Simulation summary

HSE06 + SOC gives n-type conduction in orthorhombic AuP [Imma, no. 74] a 600 K Seebeck coefficient when doped to 1e+18 carriers per cubic centimeter of -464 μV K⁻¹, a 600 K Seebeck coefficient when doped to 1e+19 carriers per cubic centimeter of -271 μV K⁻¹ and a 600 K Seebeck coefficient when doped to 1e+20 carriers per cubic centimeter of -115 μV K⁻¹.
HSE06 + SOC predicts that n-type conduction in trigonal Bi4GeTe6S [P-3m1, no. 164] has a 600 K Seebeck coefficient when doped to 1e+18 carriers per cubic centimeter of -46 μV K⁻¹, a 600 K Seebeck coefficient when doped to 1e+19 carriers per cubic centimeter of -126 μV K⁻¹ and a 600 K Seebeck coefficient when doped to 1e+20 carriers per cubic centimeter of -87 μV K⁻¹.
HSE06 + SOC gives n-type conduction in cinnabar-type HgSe [P3_221, no. 154] a 600 K Seebeck coefficient when doped to 1e+18 carriers per cubic centimeter of -475 μV K⁻¹, a 600 K Seebeck coefficient when doped to 1e+19 carriers per cubic centimeter of -279 μV K⁻¹ and a 600 K Seebeck coefficient when doped to 1e+20 carriers per cubic centimeter of -102 μV K⁻¹.
r2SCAN + SOC gives mobile holes (h⁺) in rhombohedral InCdSbTe [R3m, no. 160] (remark: The undoped crystal's own electrons and holes change the coefficient by 10 μV/K or more up to 10¹⁸ per cm³ at 600 K and up to 10¹⁹ at 900 K, and the second set's often at heavier doping and lower temperature too. Those values, of which some even have their sign reversed, hang on the gap, and on giving electrons and holes the same relaxation time. r2SCAN usually makes a gap too narrow. HSE06 gives these bands a gap of 0.55 eV) a 600 K Seebeck coefficient when doped to 1e+18 carriers per cubic centimeter of 337 μV K⁻¹, a 600 K Seebeck coefficient when doped to 1e+19 carriers per cubic centimeter of 296 μV K⁻¹, a 600 K Seebeck coefficient when doped to 1e+20 carriers per cubic centimeter of 147 μV K⁻¹ and a 600 K Seebeck coefficient when doped to 1e+21 carriers per cubic centimeter of 50 μV K⁻¹.
HSE06 + SOC gives holes in Mg2AsPO7 [Cm] a 600 K Seebeck coefficient when doped to 1e+18 carriers per cubic centimeter of 757 μV K⁻¹, a 600 K Seebeck coefficient when doped to 1e+19 carriers per cubic centimeter of 558 μV K⁻¹, a 600 K Seebeck coefficient when doped to 1e+20 carriers per cubic centimeter of 361 μV K⁻¹ and a 600 K Seebeck coefficient when doped to 1e+21 carriers per cubic centimeter of 170 μV K⁻¹.
HSE06 + SOC predicts that holes in CuMo2SbO8 [C2/c] (remark: The holes are so heavy that they may hop rather than move in bands, which the calculation assumes) has a 600 K Seebeck coefficient when doped to 1e+18 carriers per cubic centimeter of 803 μV K⁻¹, a 600 K Seebeck coefficient when doped to 1e+19 carriers per cubic centimeter of 604 μV K⁻¹, a 600 K Seebeck coefficient when doped to 1e+20 carriers per cubic centimeter of 406 μV K⁻¹ and a 600 K Seebeck coefficient when doped to 1e+21 carriers per cubic centimeter of 204 μV K⁻¹.
HSE06 + SOC gives electrons in SrMgZnF6 [P-31c] a 600 K Seebeck coefficient when doped to 1e+18 carriers per cubic centimeter of -502 μV K⁻¹, a 600 K Seebeck coefficient when doped to 1e+19 carriers per cubic centimeter of -307 μV K⁻¹ and a 600 K Seebeck coefficient when doped to 1e+20 carriers per cubic centimeter of -134 μV K⁻¹.
HSE06 + SOC gives n-type conduction in orthorhombic MgGe2Se3 [Immm, no. 71] a 600 K Seebeck coefficient when doped to 1e+18 carriers per cubic centimeter of -591 μV K⁻¹, a 600 K Seebeck coefficient when doped to 1e+19 carriers per cubic centimeter of -397 μV K⁻¹, a 600 K Seebeck coefficient when doped to 1e+20 carriers per cubic centimeter of -223 μV K⁻¹ and a 600 K Seebeck coefficient when doped to 1e+21 carriers per cubic centimeter of -89 μV K⁻¹.
r2SCAN + SOC predicts that mobile holes (h⁺) in orthorhombic MgB2C2 [Cmce, no. 64] (remark: The undoped crystal's own electrons and holes change the coefficient by 10 μV/K or more up to 10¹⁸ per cm³ at 900 K, and the second set's often at heavier doping and lower temperature too. Those values hang on the gap, and on giving electrons and holes the same relaxation time. r2SCAN usually makes a gap too narrow. HSE06 gives these bands a gap of 1.85 eV) has a 600 K Seebeck coefficient when doped to 1e+18 carriers per cubic centimeter of 691 μV K⁻¹, a 600 K Seebeck coefficient when doped to 1e+19 carriers per cubic centimeter of 493 μV K⁻¹, a 600 K Seebeck coefficient when doped to 1e+20 carriers per cubic centimeter of 300 μV K⁻¹ and a 600 K Seebeck coefficient when doped to 1e+21 carriers per cubic centimeter of 133 μV K⁻¹.
r2SCAN + SOC predicts that mobile holes (h⁺) in trigonal Cu3PO4 [P-3m1, no. 164] (remark: The undoped crystal's own electrons and holes change the coefficient by 10 μV/K or more up to 10¹⁹ per cm³ at 600 K and up to 10²⁰ at 900 K, and the second set's often at heavier doping and lower temperature too. Those values, of which some even have their sign reversed, hang on the gap, and on giving electrons and holes the same relaxation time. r2SCAN usually makes a gap too narrow. HSE06 gives these bands a gap of 1.96 eV) has a 600 K Seebeck coefficient when doped to 1e+18 carriers per cubic centimeter of -56 μV K⁻¹, a 600 K Seebeck coefficient when doped to 1e+19 carriers per cubic centimeter of 620 μV K⁻¹, a 600 K Seebeck coefficient when doped to 1e+20 carriers per cubic centimeter of 452 μV K⁻¹ and a 600 K Seebeck coefficient when doped to 1e+21 carriers per cubic centimeter of 254 μV K⁻¹.
r2SCAN + SOC predicts that holes in rhombohedral AgBiSe2 [R-3m] (remark: The undoped crystal's own electrons and holes change the coefficient by 10 μV/K or more up to 10¹⁸ per cm³ at 300 K, up to 10¹⁹ at 600 K and up to 10²⁰ at 900 K, and the second set's often at heavier doping and lower temperature too. Those values hang on the gap, and on giving electrons and holes the same relaxation time. r2SCAN usually makes a gap too narrow. HSE06 gives these bands a gap of 0.38 eV) has a 600 K Seebeck coefficient when doped to 1e+18 carriers per cubic centimeter of 144 μV K⁻¹, a 600 K Seebeck coefficient when doped to 1e+19 carriers per cubic centimeter of 308 μV K⁻¹, a 600 K Seebeck coefficient when doped to 1e+20 carriers per cubic centimeter of 286 μV K⁻¹ and a 600 K Seebeck coefficient when doped to 1e+21 carriers per cubic centimeter of 118 μV K⁻¹.
r2SCAN + SOC predicts that mobile holes (h⁺) in orthorhombic ZnBaTe2O7 [Ama2, no. 40] has a 600 K Seebeck coefficient when doped to 1e+18 carriers per cubic centimeter of 721 μV K⁻¹, a 600 K Seebeck coefficient when doped to 1e+19 carriers per cubic centimeter of 523 μV K⁻¹, a 600 K Seebeck coefficient when doped to 1e+20 carriers per cubic centimeter of 326 μV K⁻¹ and a 600 K Seebeck coefficient when doped to 1e+21 carriers per cubic centimeter of 136 μV K⁻¹.
HSE06 + SOC predicts that holes in SbOF3 [P-1] (remark: The holes are so heavy that they may hop rather than move in bands, which the calculation assumes) has a 600 K Seebeck coefficient when doped to 1e+18 carriers per cubic centimeter of 802 μV K⁻¹, a 600 K Seebeck coefficient when doped to 1e+19 carriers per cubic centimeter of 604 μV K⁻¹, a 600 K Seebeck coefficient when doped to 1e+20 carriers per cubic centimeter of 405 μV K⁻¹ and a 600 K Seebeck coefficient when doped to 1e+21 carriers per cubic centimeter of 207 μV K⁻¹.
r2SCAN + SOC predicts that mobile holes (h⁺) in cubic Na3SbS4 [I-43m, no. 217] has a 600 K Seebeck coefficient when doped to 1e+18 carriers per cubic centimeter of 722 μV K⁻¹, a 600 K Seebeck coefficient when doped to 1e+19 carriers per cubic centimeter of 524 μV K⁻¹, a 600 K Seebeck coefficient when doped to 1e+20 carriers per cubic centimeter of 328 μV K⁻¹ and a 600 K Seebeck coefficient when doped to 1e+21 carriers per cubic centimeter of 149 μV K⁻¹.
r2SCAN + SOC predicts that mobile holes (h⁺) in monoclinic CsH5P2O6 [C2/c, no. 15] (remark: The holes are so heavy that they may hop rather than move in bands, which the calculation assumes) has a 600 K Seebeck coefficient when doped to 1e+18 carriers per cubic centimeter of 795 μV K⁻¹, a 600 K Seebeck coefficient when doped to 1e+19 carriers per cubic centimeter of 597 μV K⁻¹, a 600 K Seebeck coefficient when doped to 1e+20 carriers per cubic centimeter of 398 μV K⁻¹ and a 600 K Seebeck coefficient when doped to 1e+21 carriers per cubic centimeter of 200 μV K⁻¹.
r2SCAN + SOC gives mobile holes (h⁺) in orthorhombic ZrBiAgS4 [Imma, no. 74] (remark: The undoped crystal's own electrons and holes change the coefficient by 10 μV/K or more up to 10¹⁸ per cm³ at 900 K, and the second set's often at heavier doping and lower temperature too. Those values hang on the gap, and on giving electrons and holes the same relaxation time. r2SCAN usually makes a gap too narrow. HSE06 gives these bands a gap of 1.32 eV) a 600 K Seebeck coefficient when doped to 1e+18 carriers per cubic centimeter of 608 μV K⁻¹, a 600 K Seebeck coefficient when doped to 1e+19 carriers per cubic centimeter of 411 μV K⁻¹, a 600 K Seebeck coefficient when doped to 1e+20 carriers per cubic centimeter of 223 μV K⁻¹ and a 600 K Seebeck coefficient when doped to 1e+21 carriers per cubic centimeter of 65 μV K⁻¹.
r2SCAN + SOC gives mobile holes (h⁺) in monoclinic V2PdO6 [C2/c, no. 15] (remark: The undoped crystal's own electrons and holes change the coefficient by 10 μV/K or more up to 10¹⁸ per cm³ at 600 K and up to 10¹⁹ at 900 K, and the second set's often at heavier doping and lower temperature too. Those values hang on the gap, and on giving electrons and holes the same relaxation time. r2SCAN usually makes a gap too narrow. HSE06 gives these bands a gap of 1.99 eV) a 600 K Seebeck coefficient when doped to 1e+18 carriers per cubic centimeter of 659 μV K⁻¹, a 600 K Seebeck coefficient when doped to 1e+19 carriers per cubic centimeter of 496 μV K⁻¹, a 600 K Seebeck coefficient when doped to 1e+20 carriers per cubic centimeter of 301 μV K⁻¹ and a 600 K Seebeck coefficient when doped to 1e+21 carriers per cubic centimeter of 124 μV K⁻¹.
r2SCAN + SOC gives n-type conduction in orthorhombic MoP2 [Cmc2_1, no. 36] (remark: The undoped crystal's own electrons and holes change the coefficient by 10 μV/K or more up to 10²¹ per cm³ at 300 K, up to 10²¹ at 600 K and up to 10²¹ at 900 K, and the second set's often at heavier doping and lower temperature too. Those values, of which some even have their sign reversed, hang on the overlap, and on giving electrons and holes the same relaxation time. r2SCAN can close a real gap. HSE06 gives these bands no gap) a 600 K Seebeck coefficient when doped to 1e+18 carriers per cubic centimeter of 0 μV K⁻¹, a 600 K Seebeck coefficient when doped to 1e+19 carriers per cubic centimeter of 0 μV K⁻¹, a 600 K Seebeck coefficient when doped to 1e+20 carriers per cubic centimeter of 0 μV K⁻¹ and a 600 K Seebeck coefficient when doped to 1e+21 carriers per cubic centimeter of -6 μV K⁻¹.
r2SCAN + SOC predicts that n-type conduction in monoclinic SnHgS [P2_1/m, no. 11] (remark: The undoped crystal's own electrons and holes change the coefficient by 10 μV/K or more up to 10²⁰ per cm³ at 300 K, up to 10²⁰ at 600 K and up to 10²⁰ at 900 K, and the second set's often at heavier doping and lower temperature too. Those values, of which some even have their sign reversed, hang on the overlap, and on giving electrons and holes the same relaxation time. r2SCAN can close a real gap. HSE06 gives these bands no gap) has a 600 K Seebeck coefficient when doped to 1e+18 carriers per cubic centimeter of 48 μV K⁻¹, a 600 K Seebeck coefficient when doped to 1e+19 carriers per cubic centimeter of 43 μV K⁻¹, a 600 K Seebeck coefficient when doped to 1e+20 carriers per cubic centimeter of -18 μV K⁻¹ and a 600 K Seebeck coefficient when doped to 1e+21 carriers per cubic centimeter of -71 μV K⁻¹.
r2SCAN + SOC gives n-type conduction in orthorhombic Ti2CaO5 [Pmmn, no. 59] a 600 K Seebeck coefficient when doped to 1e+18 carriers per cubic centimeter of -673 μV K⁻¹, a 600 K Seebeck coefficient when doped to 1e+19 carriers per cubic centimeter of -474 μV K⁻¹, a 600 K Seebeck coefficient when doped to 1e+20 carriers per cubic centimeter of -278 μV K⁻¹ and a 600 K Seebeck coefficient when doped to 1e+21 carriers per cubic centimeter of -94 μV K⁻¹.
r2SCAN + SOC gives n-type conduction in orthorhombic Bi2O3 [Pbcn, no. 60] a 600 K Seebeck coefficient when doped to 1e+18 carriers per cubic centimeter of -531 μV K⁻¹, a 600 K Seebeck coefficient when doped to 1e+19 carriers per cubic centimeter of -334 μV K⁻¹, a 600 K Seebeck coefficient when doped to 1e+20 carriers per cubic centimeter of -152 μV K⁻¹ and a 600 K Seebeck coefficient when doped to 1e+21 carriers per cubic centimeter of -42 μV K⁻¹.
r2SCAN + SOC gives n-type conduction in monoclinic HgCu2GeSe2S2 [C2, no. 5] (remark: The undoped crystal's own electrons and holes change the coefficient by 10 μV/K or more up to 10¹⁸ per cm³ at 300 K, up to 10¹⁹ at 600 K and up to 10¹⁹ at 900 K, and the second set's often at heavier doping and lower temperature too. Those values hang on the gap, and on giving electrons and holes the same relaxation time. r2SCAN usually makes a gap too narrow. HSE06 gives these bands a gap of 0.74 eV) a 600 K Seebeck coefficient when doped to 1e+18 carriers per cubic centimeter of -79 μV K⁻¹, a 600 K Seebeck coefficient when doped to 1e+19 carriers per cubic centimeter of -102 μV K⁻¹ and a 600 K Seebeck coefficient when doped to 1e+20 carriers per cubic centimeter of -88 μV K⁻¹.
HSE06 predicts that n-type conduction in cubic Rh3HoC [Pm-3m, no. 221] has a 600 K Seebeck coefficient when doped to 1e+18 carriers per cubic centimeter of 4 μV K⁻¹, a 600 K Seebeck coefficient when doped to 1e+19 carriers per cubic centimeter of 4 μV K⁻¹, a 600 K Seebeck coefficient when doped to 1e+20 carriers per cubic centimeter of -1 μV K⁻¹ and a 600 K Seebeck coefficient when doped to 1e+21 carriers per cubic centimeter of -20 μV K⁻¹.
r2SCAN + SOC gives mobile holes (h⁺) in orthorhombic HgGeS [Pmmn, no. 59] (remark: The undoped crystal's own electrons and holes change the coefficient by 10 μV/K or more up to 10²⁰ per cm³ at 300 K, up to 10²⁰ at 600 K and up to 10²⁰ at 900 K, and the second set's often at heavier doping and lower temperature too. Those values, of which some even have their sign reversed, hang on the overlap, and on giving electrons and holes the same relaxation time. r2SCAN can close a real gap. HSE06 gives these bands no gap) a 600 K Seebeck coefficient when doped to 1e+18 carriers per cubic centimeter of -14 μV K⁻¹, a 600 K Seebeck coefficient when doped to 1e+19 carriers per cubic centimeter of -12 μV K⁻¹, a 600 K Seebeck coefficient when doped to 1e+20 carriers per cubic centimeter of 3 μV K⁻¹ and a 600 K Seebeck coefficient when doped to 1e+21 carriers per cubic centimeter of 38 μV K⁻¹.
r2SCAN + SOC gives n-type conduction in monoclinic LiKSi2O5 [P2_1, no. 4] a 600 K Seebeck coefficient when doped to 1e+18 carriers per cubic centimeter of -496 μV K⁻¹, a 600 K Seebeck coefficient when doped to 1e+19 carriers per cubic centimeter of -301 μV K⁻¹ and a 600 K Seebeck coefficient when doped to 1e+20 carriers per cubic centimeter of -126 μV K⁻¹.
HSE06 + SOC predicts that electrons in BiIn3S6 [P21/m] has a 600 K Seebeck coefficient when doped to 1e+18 carriers per cubic centimeter of -613 μV K⁻¹, a 600 K Seebeck coefficient when doped to 1e+19 carriers per cubic centimeter of -414 μV K⁻¹ and a 600 K Seebeck coefficient when doped to 1e+20 carriers per cubic centimeter of -216 μV K⁻¹.
r2SCAN + SOC gives mobile holes (h⁺) in monoclinic CaSnAs2O8 [C2/m, no. 12] a 600 K Seebeck coefficient when doped to 1e+18 carriers per cubic centimeter of 761 μV K⁻¹, a 600 K Seebeck coefficient when doped to 1e+19 carriers per cubic centimeter of 562 μV K⁻¹, a 600 K Seebeck coefficient when doped to 1e+20 carriers per cubic centimeter of 364 μV K⁻¹ and a 600 K Seebeck coefficient when doped to 1e+21 carriers per cubic centimeter of 167 μV K⁻¹.
r2SCAN + SOC gives n-type conduction in triclinic SrAl2P4O14 [P-1, no. 2] a 600 K Seebeck coefficient when doped to 1e+18 carriers per cubic centimeter of -527 μV K⁻¹, a 600 K Seebeck coefficient when doped to 1e+19 carriers per cubic centimeter of -330 μV K⁻¹, a 600 K Seebeck coefficient when doped to 1e+20 carriers per cubic centimeter of -150 μV K⁻¹ and a 600 K Seebeck coefficient when doped to 1e+21 carriers per cubic centimeter of -41 μV K⁻¹.
r2SCAN + SOC gives mobile holes (h⁺) in orthorhombic SnCa2O4 [Pbam, no. 55] a 600 K Seebeck coefficient when doped to 1e+18 carriers per cubic centimeter of 855 μV K⁻¹, a 600 K Seebeck coefficient when doped to 1e+19 carriers per cubic centimeter of 656 μV K⁻¹, a 600 K Seebeck coefficient when doped to 1e+20 carriers per cubic centimeter of 458 μV K⁻¹ and a 600 K Seebeck coefficient when doped to 1e+21 carriers per cubic centimeter of 262 μV K⁻¹.
HSE06 + SOC gives n-type conduction in orthorhombic SrBa2O3 [Immm, no. 71] a 600 K Seebeck coefficient when doped to 1e+18 carriers per cubic centimeter of -586 μV K⁻¹, a 600 K Seebeck coefficient when doped to 1e+19 carriers per cubic centimeter of -390 μV K⁻¹, a 600 K Seebeck coefficient when doped to 1e+20 carriers per cubic centimeter of -208 μV K⁻¹ and a 600 K Seebeck coefficient when doped to 1e+21 carriers per cubic centimeter of -67 μV K⁻¹.
r2SCAN + SOC predicts that mobile holes (h⁺) in orthorhombic Ga2Ca3As4 [Pnnm, no. 58] (remark: The undoped crystal's own electrons and holes change the coefficient by 10 μV/K or more up to 10¹⁸ per cm³ at 600 K and up to 10¹⁹ at 900 K, and the second set's often at heavier doping and lower temperature too. Those values, of which some even have their sign reversed, hang on the gap, and on giving electrons and holes the same relaxation time. r2SCAN usually makes a gap too narrow. HSE06 gives these bands a gap of 0.77 eV) has a 600 K Seebeck coefficient when doped to 1e+18 carriers per cubic centimeter of 463 μV K⁻¹, a 600 K Seebeck coefficient when doped to 1e+19 carriers per cubic centimeter of 297 μV K⁻¹, a 600 K Seebeck coefficient when doped to 1e+20 carriers per cubic centimeter of 148 μV K⁻¹ and a 600 K Seebeck coefficient when doped to 1e+21 carriers per cubic centimeter of 64 μV K⁻¹.
HSE06 + SOC predicts that mobile holes (h⁺) in y-Y2Si2O7 (remark: The holes are so heavy that they may hop rather than move in bands, which the calculation assumes) has a 600 K Seebeck coefficient when doped to 1e+18 carriers per cubic centimeter of 786 μV K⁻¹, a 600 K Seebeck coefficient when doped to 1e+19 carriers per cubic centimeter of 588 μV K⁻¹, a 600 K Seebeck coefficient when doped to 1e+20 carriers per cubic centimeter of 390 μV K⁻¹ and a 600 K Seebeck coefficient when doped to 1e+21 carriers per cubic centimeter of 193 μV K⁻¹.